compound & space group & case & experiment & theory & result \\
\hline
SiW₂AlC₂ & P6₃/mmc, #194 & - & - & SevenNet-l3i5 (machine-learned potential) & lowest optical phonon at the zone centre (negative if imaginary) -349.7 cm⁻¹ \\
Ta2WMoP4 & Amm2 & - & - & PET-OMat-S (machine-learned potential) & lowest optical phonon at the zone centre (negative if imaginary) 101.9 cm⁻¹ \\
Ga₆AlSb₇ & R3m, #160 & - & - & PET-MAD-S 1.6 (machine-learned potential) & lowest optical phonon at the zone centre (negative if imaginary) 25.23 cm⁻¹; mean lattice thermal conductivity at 300 K 33.44 W/(m K); lattice thermal conductivity across the c axis at 300 K 35.45 W/(m K); lattice thermal conductivity along the c axis at 300 K 29.42 W/(m K); mean lattice thermal conductivity at 300 K with a single isotope of each element 34.13 W/(m K) \\
FrCs3I4 & Cmmm & - & - & DFT (PBEsol) & lowest optical phonon at the zone centre (negative if imaginary) 17.74 cm⁻¹; mean electronic relative permittivity 2.895; long-wavelength refractive index (mean over directions) 1.702 \\
Cd₂Zn₃S₂Te₃ & R3m, #160 & - & - & Stillinger-Weber (force field) & lowest optical phonon at the zone centre (negative if imaginary) 36.52 cm⁻¹ \\
InGa₂AlSb₄ & R3m, #160 & - & - & DFT (PBEsol) & lowest optical phonon at the zone centre (negative if imaginary) 30.82 cm⁻¹ \\
Cs₂TeBr₃Cl₃ & Cm, #8 & - & - & MACE-MPA-0 (machine-learned potential) & lowest optical phonon at the zone centre (negative if imaginary) 12.61 cm⁻¹ \\
TiNbC₂ & R3m, #160 & - & - & DFT (PBEsol) & lowest optical phonon at the zone centre (negative if imaginary) 200.8 cm⁻¹ \\
Sc₂Te₃ & C2/c, #15 & under 4 GPa & - & r2SCAN meta-GGA & lowest optical phonon at the zone centre (negative if imaginary) 46.67 cm⁻¹ \\
Zr₂Fe₂Al & Immm, #71 & +1.5% uniaxial deformation along [100] & - & r2SCAN meta-GGA & lowest optical phonon at the zone centre (negative if imaginary) 136.9 cm⁻¹ \\
Nb₄Mo & I4/m, #87 & - & - & PET-OMAD-S (machine-learned potential) & lowest optical phonon at the zone centre (negative if imaginary) 135.7 cm⁻¹ \\
HfO₂ & P4₂/nmc, #137 & -1% uniaxial deformation along [110] & unstrained HfO2 (monoclinic, P21/c): thermal conductivity 1.14 W/(m K); unstrained HfO2 (phase not stated): electronic permittivity 4 (from refractive index squared), thermal conductivity 1.14 W/(m K) (298 to 698 K), thermal conductivity 1.7 W/(m K) (typical insulator ceramic) & DFT (PBEsol) & lowest optical phonon at the zone centre (negative if imaginary) 83.83 cm⁻¹; mean electronic relative permittivity 5.178; mean lattice thermal conductivity at 300 K 4.601 W/(m K); lattice thermal conductivity across the c axis at 300 K 5.066 W/(m K); lattice thermal conductivity along the c axis at 300 K 3.670 W/(m K); mean lattice thermal conductivity at 300 K with a single isotope of each element 4.605 W/(m K) \\